Computed values

Ba₃AsClBr₂ (P4/mmm)
functional: HSE06
volume of the conventional unit cell (Z = 1): 282.9 Å³